Computed values

When B20 CoGe in P213 is calculated with PET-MAD-S 1.6 (machine-learned potential), the unit cell volume (Z = 4) is 95.37 Å³.
We ran r2SCAN+U on triclinic Cu3Fe4(PO4)6 in P-1 and found that its volume of the conventional unit cell is 407.0 Å³ and its number of formula units Z is 1.